C13H13N3OS (#4) was studied in r²SCAN+rVV10, where its E_hull equals 211 meV/atom, its E_coh per atom equals 4.94 eV/atom and its density equals 1.48 g/cm^3.
AgAlO2 (#194) was studied in r²SCAN, where its median photon energy hν for optical transitions equals 5.377 eV.
Within r²SCAN+U, MnIO2 (#166) is found to have a hyperbolic window width of 0.64 eV and an average interband ε₂ between 800 and 2500 nm of 15.
NaHg2F8 (#12) was studied in r²SCAN+rVV10, where its density of states at the Fermi level equals 0.30 per eV per atom.
HfZrO4 (P21/c) was studied in r²SCAN, where its density equals 7.27 g/cm^3, its energy relative to the most stable decomposition products equals 54 meV/atom and its E_coh per atom equals 7.63 eV/atom.
C15 NbCr2 (#227) was studied in AM05, where its elastic stiffness constant C33 equals 329 GPa, its elastic stiffness constant C44 equals 73.5 GPa and its elastic stiffness constant C66 equals 73.5 GPa.
Within HSE06, PCl5 (#12) is found to have a calculated minimum direct energy gap of 3.19 eV and a calculated band gap including spin-orbit coupling of 3.13 eV.
Sr2ZnRuO6 (#14) was studied in r²SCAN, where its log-log slope of magnetic moment versus volume equals 0.06 and its bulk modulus −V(∂P/∂V) equals 148 GPa.
Within r²SCAN with HSE06 band edges, interstitial O in Ga7AlO12 (P-1) (remark: further charges may be stable) is found to have a PL band width W(300 K) for hole capture by the -2 state of 0.72 eV.
Within r²SCAN, Ba2Pt6GaSb (#12) is found to have a bulk modulus B of 99 GPa.
Within PBEsol, TaNbCo4Al6 (I4/mmm) (-0.5% biaxial strain in the (100) plane) is found to have a mean atomic volume of 12.8 Å³ per atom.
Within r²SCAN, Co5Zn4 (#139) is found to have an interband imaginary permittivity ε″ at 3 eV of 11 and an interband imaginary permittivity ε″ at 5 eV of 8.9.
Within HSE06, AgAuSe (#9) is found to have a calculated bandgap energy of 1.76 eV.
ZTO glass (Sn:Zn = 75:25) was studied in r²SCAN (remark: a learned potential made the glass), where its low-frequency dielectric constant equals 15.615.
Within PET-OMat-S (machine-learned potential), LiCuInGaTe4 (I-4) is found to have an elastic stiffness constant C44 of 20.75 GPa, a maximum zone-centre vibrational frequency of the computational cell of 345.5 cm⁻¹, a ΔH_mix relative to Cu2InGaTe4 (I-4) and Li2InGaTe4 (I-4) of 8.682 meV/atom, a Poisson's ratio (Hill) of 0.295, a longitudinal wave velocity of the polycrystalline aggregate of 3.275 km s⁻¹ and a shear sound speed (polycrystalline) of 1.765 km s⁻¹.
Ra2AgCl6 (#14) was studied in r²SCAN+rVV10, where its Ag 4d orbital occupancy per atom equals 9.5, its mean energy of the filled silver 4d states measured from the valence band edge equals -3.24 eV, its Cl 3p orbital occupancy per atom equals 5.7 and its mean energy of the filled chlorine 3p states measured from the valence band edge equals -1.90 eV.